First-principles data

BaCuScS3 (Cmcm), at 600 K by DFT (r2SCAN) => phonon thermal conductivity 1.6 W m⁻¹ K⁻¹, κL (isotopically pure) 1.6 W m⁻¹ K⁻¹, lattice thermal conductivity at a crystallite size of 100 nm 1.3 W m⁻¹ K⁻¹, lattice thermal diffusivity (D_lat) 0.83 mm²/s, volumetric heat capacity at constant volume 1.90 MJ/(m³ K), mode-heat-capacity-weighted average anharmonic linewidth as a percentage of frequency 5.2
PrBr3 (P63/m), at 300 K by r²SCAN+rVV10 => a-axis lattice thermal conductivity 1.4 W m⁻¹ K⁻¹, lattice thermal conductivity along [010] 1.4 W m⁻¹ K⁻¹, lattice thermal conductivity along the c axis 2.8 W m⁻¹ K⁻¹
La4N2Se3 (C2/c), at 300 K by r²SCAN+rVV10 => a-axis lattice thermal conductivity 2.5 W m⁻¹ K⁻¹, lattice thermal conductivity along [010] 2.6 W m⁻¹ K⁻¹, lattice thermal conductivity along the c axis 2.5 W m⁻¹ K⁻¹
YCr(BO3)2 (#148), at 600 K by r²SCAN+U => phonon thermal conductivity 6.0 W m⁻¹ K⁻¹, κL (isotopically pure) 6.1 W m⁻¹ K⁻¹, lattice thermal conductivity at a crystallite size of 100 nm 4.5 W m⁻¹ K⁻¹, lattice thermal diffusivity (D_lat) 1.7 mm²/s, volumetric heat capacity at constant volume 3.43 MJ/(m³ K), mode-heat-capacity-weighted average anharmonic linewidth as a percentage of frequency 2.4
EuVO4 (europium(III) vanadate) (#88), at 600 K by DFT (r2SCAN) => phonon thermal conductivity 3.3 W m⁻¹ K⁻¹, κL (isotopically pure) 3.3 W m⁻¹ K⁻¹, lattice thermal conductivity at a crystallite size of 100 nm 2.7 W m⁻¹ K⁻¹, lattice thermal diffusivity (D_lat) 1.1 mm²/s, volumetric heat capacity at constant volume 3.09 MJ/(m³ K), mode-heat-capacity-weighted average anharmonic linewidth as a percentage of frequency 3.5
olivine-type CaYGaO4, at 600 K by DFT (r2SCAN) => phonon thermal conductivity 4.8 W m⁻¹ K⁻¹, κL (isotopically pure) 4.9 W m⁻¹ K⁻¹, lattice thermal conductivity at a crystallite size of 100 nm 3.5 W m⁻¹ K⁻¹, lattice thermal diffusivity (D_lat) 1.7 mm²/s, volumetric heat capacity at constant volume 2.76 MJ/(m³ K), mode-heat-capacity-weighted average anharmonic linewidth as a percentage of frequency 3.4
AlSbO3 (#148), at 300 K by r²SCAN+rVV10 => phonon thermal conductivity 31 W m⁻¹ K⁻¹, κL (isotopically pure) 31 W m⁻¹ K⁻¹, lattice thermal conductivity at a crystallite size of 100 nm 10 W m⁻¹ K⁻¹, lattice thermal diffusivity (D_lat) 15 mm²/s, volumetric heat capacity at constant volume 2.11 MJ/(m³ K), mode-heat-capacity-weighted average anharmonic linewidth as a percentage of frequency 1.0
ZnMnAl4Se8 (#5), at 600 K by DFT (r2SCAN) => a-axis lattice thermal conductivity 3.0 W m⁻¹ K⁻¹, lattice thermal conductivity along [010] 3.7 W m⁻¹ K⁻¹, lattice thermal conductivity along the c axis 3.0 W m⁻¹ K⁻¹
melilite-type Ba2MnSi2O7, at 600 K by r²SCAN+U => phonon thermal conductivity 1.5 W m⁻¹ K⁻¹, κL (isotopically pure) 1.5 W m⁻¹ K⁻¹, lattice thermal conductivity at a crystallite size of 100 nm 1.2 W m⁻¹ K⁻¹, lattice thermal diffusivity (D_lat) 0.62 mm²/s, volumetric heat capacity at constant volume 2.38 MJ/(m³ K), mode-heat-capacity-weighted average anharmonic linewidth as a percentage of frequency 5.7
K6MnSe4 (#186), at 300 K by r²SCAN+rVV10 => phonon thermal conductivity 0.98 W m⁻¹ K⁻¹, κL (isotopically pure) 0.99 W m⁻¹ K⁻¹, lattice thermal conductivity at a crystallite size of 100 nm 0.79 W m⁻¹ K⁻¹, lattice thermal diffusivity (D_lat) 0.79 mm²/s, volumetric heat capacity at constant volume 1.25 MJ/(m³ K), mode-heat-capacity-weighted average anharmonic linewidth as a percentage of frequency 2.5
SrCo4O8 (C2/m), at 300 K by r²SCAN+U => a-axis lattice thermal conductivity 32 W m⁻¹ K⁻¹, lattice thermal conductivity along [010] 35 W m⁻¹ K⁻¹, lattice thermal conductivity along the c axis 11 W m⁻¹ K⁻¹
La3BS6 (#36), at 300 K by DFT (r2SCAN) => phonon thermal conductivity 2.3 W m⁻¹ K⁻¹, κL (isotopically pure) 2.3 W m⁻¹ K⁻¹, lattice thermal conductivity at a crystallite size of 100 nm 1.5 W m⁻¹ K⁻¹, lattice thermal diffusivity (D_lat) 1.6 mm²/s, volumetric heat capacity at constant volume 1.49 MJ/(m³ K), mode-heat-capacity-weighted average anharmonic linewidth as a percentage of frequency 1.9
Ca4BiSbO (#107), at 300 K by r²SCAN+rVV10 => phonon thermal conductivity 2.1 W m⁻¹ K⁻¹, κL (isotopically pure) 2.1 W m⁻¹ K⁻¹, lattice thermal conductivity at a crystallite size of 100 nm 1.4 W m⁻¹ K⁻¹, lattice thermal diffusivity (D_lat) 1.4 mm²/s, volumetric heat capacity at constant volume 1.51 MJ/(m³ K), mode-heat-capacity-weighted average anharmonic linewidth as a percentage of frequency 7.2
Li2O (dilithium oxide) (#225), at 300 K by DFT (r2SCAN) => phonon thermal conductivity 23 W m⁻¹ K⁻¹, κL (isotopically pure) 23 W m⁻¹ K⁻¹, lattice thermal conductivity at a crystallite size of 100 nm 18 W m⁻¹ K⁻¹, lattice thermal diffusivity (D_lat) 6.3 mm²/s, volumetric heat capacity at constant volume 3.58 MJ/(m³ K), mode-heat-capacity-weighted average anharmonic linewidth as a percentage of frequency 2.0
IrF3 (iridium(III) fluoride) (#167), at 600 K by DFT (r2SCAN) => a-axis lattice thermal conductivity 9.8 W m⁻¹ K⁻¹, lattice thermal conductivity along [010] 9.8 W m⁻¹ K⁻¹, lattice thermal conductivity along the c axis 14 W m⁻¹ K⁻¹
CuMnSnS4 (#74), at 600 K by DFT (r2SCAN) (remark: metallic, and in good metals electrons carry most of the heat; the lattice part leaves out scattering by electrons, so may be too high) => a-axis lattice thermal conductivity 2.5 W m⁻¹ K⁻¹, lattice thermal conductivity along [010] 2.9 W m⁻¹ K⁻¹, lattice thermal conductivity along the c axis 2.5 W m⁻¹ K⁻¹
BiSeI (bismuth selenide iodide) (#62), at 600 K by r²SCAN+rVV10 => phonon thermal conductivity 0.50 W m⁻¹ K⁻¹, κL (isotopically pure) 0.50 W m⁻¹ K⁻¹, lattice thermal conductivity at a crystallite size of 100 nm 0.45 W m⁻¹ K⁻¹, lattice thermal diffusivity (D_lat) 0.40 mm²/s, volumetric heat capacity at constant volume 1.25 MJ/(m³ K), mode-heat-capacity-weighted average anharmonic linewidth as a percentage of frequency 5.8
orthorhombic germanium(II) sulfide (#62), at 300 K by r²SCAN+rVV10 => phonon thermal conductivity 5.7 W m⁻¹ K⁻¹, κL (isotopically pure) 6.0 W m⁻¹ K⁻¹, lattice thermal conductivity at a crystallite size of 100 nm 4.2 W m⁻¹ K⁻¹, lattice thermal diffusivity (D_lat) 3.1 mm²/s, volumetric heat capacity at constant volume 1.82 MJ/(m³ K), mode-heat-capacity-weighted average anharmonic linewidth as a percentage of frequency 1.2; vs experiment: thermal conductivity 2 W/(m K) (single crystal, 298 K, approximate)
BaIn2Te4 (Cccm), at 300 K by r²SCAN+rVV10 => a-axis lattice thermal conductivity 2.0 W m⁻¹ K⁻¹, lattice thermal conductivity along [010] 1.2 W m⁻¹ K⁻¹, lattice thermal conductivity along the c axis 1.2 W m⁻¹ K⁻¹
CeVO4 (I41/amd), at 300 K by r²SCAN+U => a-axis lattice thermal conductivity 6.9 W m⁻¹ K⁻¹, lattice thermal conductivity along [010] 6.9 W m⁻¹ K⁻¹, lattice thermal conductivity along the c axis 9.8 W m⁻¹ K⁻¹
SiTe (silicon monotelluride) (#36), at 600 K by r²SCAN+rVV10 => phonon thermal conductivity 4.4 W m⁻¹ K⁻¹, κL (isotopically pure) 4.5 W m⁻¹ K⁻¹, lattice thermal conductivity at a crystallite size of 100 nm 3.5 W m⁻¹ K⁻¹, lattice thermal diffusivity (D_lat) 3.1 mm²/s, volumetric heat capacity at constant volume 1.40 MJ/(m³ K), mode-heat-capacity-weighted average anharmonic linewidth as a percentage of frequency 1.8
Cd2SnGeAs4 (#82), at 300 K by r²SCAN+rVV10 => a-axis lattice thermal conductivity 7.0 W m⁻¹ K⁻¹, lattice thermal conductivity along [010] 7.0 W m⁻¹ K⁻¹, lattice thermal conductivity along the c axis 6.7 W m⁻¹ K⁻¹
CaFe3O5 (#63), at 600 K by r²SCAN+U => a-axis lattice thermal conductivity 3.7 W m⁻¹ K⁻¹, lattice thermal conductivity along [010] 2.8 W m⁻¹ K⁻¹, lattice thermal conductivity along the c axis 2.7 W m⁻¹ K⁻¹
Pt2GeO6 (#12), at 600 K by r²SCAN+rVV10 => a-axis lattice thermal conductivity 17 W m⁻¹ K⁻¹, lattice thermal conductivity along [010] 45 W m⁻¹ K⁻¹, lattice thermal conductivity along the c axis 14 W m⁻¹ K⁻¹
SrGeV2O8 (C2/c), at 600 K by DFT (r2SCAN) => a-axis lattice thermal conductivity 1.5 W m⁻¹ K⁻¹, lattice thermal conductivity along [010] 2.4 W m⁻¹ K⁻¹, lattice thermal conductivity along the c axis 1.6 W m⁻¹ K⁻¹
Zr2FeNiSb2 (#122), at 600 K by DFT (r2SCAN) => phonon thermal conductivity 8.4 W m⁻¹ K⁻¹, κL (isotopically pure) 8.5 W m⁻¹ K⁻¹, lattice thermal conductivity at a crystallite size of 100 nm 6.5 W m⁻¹ K⁻¹, lattice thermal diffusivity (D_lat) 3.9 mm²/s, volumetric heat capacity at constant volume 2.16 MJ/(m³ K), mode-heat-capacity-weighted average anharmonic linewidth as a percentage of frequency 1.1
Mn3SiO4F2 (#62), at 300 K by r²SCAN+U => a-axis lattice thermal conductivity 2.7 W m⁻¹ K⁻¹, lattice thermal conductivity along [010] 3.2 W m⁻¹ K⁻¹, lattice thermal conductivity along the c axis 3.5 W m⁻¹ K⁻¹
8H-zinc monosulfide (#186), at 300 K by DFT (r2SCAN) => a-axis lattice thermal conductivity 31 W m⁻¹ K⁻¹, lattice thermal conductivity along [010] 31 W m⁻¹ K⁻¹, lattice thermal conductivity along the c axis 23 W m⁻¹ K⁻¹; vs experiment: ZnS (F-43m): thermal conductivity 27 W/(m K) (m-ZnS grade); ZnS (wurtzite, P63mc): thermal conductivity 27 W/(m K) (in the basal plane)
BaY2CuO5 (Pnma), at 300 K by DFT (r2SCAN) => a-axis lattice thermal conductivity 3.5 W m⁻¹ K⁻¹, lattice thermal conductivity along [010] 4.6 W m⁻¹ K⁻¹, lattice thermal conductivity along the c axis 3.5 W m⁻¹ K⁻¹
PdF2-type cobaltous fluoride, at 300 K by r²SCAN+U => phonon thermal conductivity 5.7 W m⁻¹ K⁻¹, κL (isotopically pure) 5.7 W m⁻¹ K⁻¹, lattice thermal conductivity at a crystallite size of 100 nm 4.5 W m⁻¹ K⁻¹, lattice thermal diffusivity (D_lat) 1.7 mm²/s, volumetric heat capacity at constant volume 3.30 MJ/(m³ K), mode-heat-capacity-weighted average anharmonic linewidth as a percentage of frequency 3.0
CrSbSe3 (chromium antimony triselenide) (#11), at 600 K by r²SCAN+rVV10 => phonon thermal conductivity 2.4 W m⁻¹ K⁻¹, κL (isotopically pure) 2.5 W m⁻¹ K⁻¹, lattice thermal conductivity at a crystallite size of 100 nm 1.7 W m⁻¹ K⁻¹, lattice thermal diffusivity (D_lat) 1.4 mm²/s, volumetric heat capacity at constant volume 1.69 MJ/(m³ K), mode-heat-capacity-weighted average anharmonic linewidth as a percentage of frequency 2.5
CuCoO2 delafossite, at 300 K by r²SCAN+U => phonon thermal conductivity 120 W m⁻¹ K⁻¹, κL (isotopically pure) 120 W m⁻¹ K⁻¹, lattice thermal conductivity at a crystallite size of 100 nm 46 W m⁻¹ K⁻¹, lattice thermal diffusivity (D_lat) 40 mm²/s, volumetric heat capacity at constant volume 2.99 MJ/(m³ K), mode-heat-capacity-weighted average anharmonic linewidth as a percentage of frequency 1.2